Simulation summary

[MACE-MPA-0 (machine-learned potential)] H-phase AlCTi2: formation energy per atom = -0.74 eV per atom
[r2SCAN meta-GGA] orthorhombic BFe2O4 (Pnma): formation energy per atom = -1.92 eV per atom
[r2SCAN meta-GGA] Hf2TaNiH4 (P4/mmm): formation energy per atom = -0.32 eV per atom
[r2SCAN meta-GGA] Ba2CuO3 (Immm): formation energy per atom = -2.19 eV per atom
[HSE06+D3] orthorhombic BeBr2FrH (P2_12_12_1): formation energy per atom = -1.16 eV per atom
[r2SCAN meta-GGA] rhombohedral AlRh2Sc (R-3m): formation energy per atom = -1.11 eV per atom
[r2SCAN meta-GGA] orthorhombic BrHRa (Pnma): formation energy per atom = -1.57 eV per atom
[DFT (PBE)] Lu2PuB2 (P-6m2): formation energy per atom = -0.34 eV per atom
[HSE06 hybrid DFT] orthorhombic CuLi3S2 (Ibam): formation energy per atom = -1.18 eV per atom
[r²SCAN+rVV10] monoclinic ordered AsTe0.75S0.25 (C2/c): formation energy per atom = 0.03 eV per atom
[r2SCAN meta-GGA] tetragonal F6NaV2 (P4_2/mnm): formation energy per atom = -3.19 eV per atom
[r2SCAN meta-GGA] cubic InMgNiRh (F-43m): formation energy per atom = -0.38 eV per atom
[HSE06 hybrid DFT] tetragonal CdO2Sr (I4_1/amd): formation energy per atom = -1.90 eV per atom
[r²SCAN+rVV10] LiH5TeO6 (P1): formation energy per atom = -1.23 eV per atom
[r2SCAN meta-GGA] MgRhZn2 (I4/mmm): formation energy per atom = -0.40 eV per atom
[r²SCAN+rVV10] hexagonal BBa3BiO3 (P6_3/mmc): formation energy per atom = -2.53 eV per atom
[r2SCAN meta-GGA] Ruddlesden–Popper O7Ru2Sr3 (I4/mmm): formation energy per atom = -2.23 eV per atom
[r2SCAN meta-GGA] Be4Te3Se (P-4m2): formation energy per atom = -0.56 eV per atom
[DFT (PBEsol)] tetragonal NiRhTi2 (P4/mmm): formation energy per atom = -0.56 eV per atom
[DFT (PBE)] cubic CrGeRh2 (Fm-3m): formation energy per atom = -0.27 eV per atom
[r2SCAN meta-GGA] monoclinic BrCLaN2 (P2_1/m): formation energy per atom = -1.32 eV per atom
[r²SCAN+rVV10] NaPb2SbS4 (C2): formation energy per atom = -0.71 eV per atom
[r2SCAN meta-GGA] tetragonal Bi2PbRb2Sr4 (I4/mmm): formation energy per atom = -0.80 eV per atom
[r2SCAN meta-GGA] hexagonal PRh6Si3Y (P-6m2): formation energy per atom = -1.02 eV per atom
[HSE06+D3] CuHgSeI (Pna21): formation energy per atom = -0.28 eV per atom
[r2SCAN meta-GGA] tetragonal P2RbRh2 (I4/mmm): formation energy per atom = -0.85 eV per atom
[r²SCAN+U] Li2CrO3 (Fddd): formation energy per atom = -2.23 eV per atom
[r²SCAN+rVV10] SrAgGe (P63/mmc): formation energy per atom = -0.46 eV per atom
[DFT (PBEsol)] GeSi13 (Cm): formation energy per atom = 0.00 eV per atom
[HSE06 hybrid DFT] CuFeGe2N4 (Pc): formation energy per atom = -0.04 eV per atom
[r2SCAN meta-GGA] tetragonal H4NiRb2 (I4/mmm): formation energy per atom = -0.24 eV per atom
[r2SCAN meta-GGA] tetragonal AsSiTh2 (P4/mmm): formation energy per atom = -1.19 eV per atom